Computed values

Crystal, Space group, Theory, Energy above hull [meV/atom], Cohesive energy [eV/atom], States at Fermi level [per eV per atom], Unenhanced Sommerfeld coefficient [mJ/(mol K²)], Density [g/cm³]
MgIn2Al, P4mm, DFT-r2SCAN, 123, 2.48, 0.40, 3.80, 5.23